{"formula": "Ba1 In1 P1", "sg": "P3m1, trigonal", "xc": "PBEsol+D3(BJ)", "volume [Å³ per atom]": 28.8}
{"formula": "chalcopyrite CuAlTe2(110) with a cubic CuI(110) overlayer, lattice match 2", "xc": "r2SCAN+rVV10", "work of separation [J/m²]": 0.15, "shortest distance across [Å]": 2.58, "interface dipole [eV]": 0.04}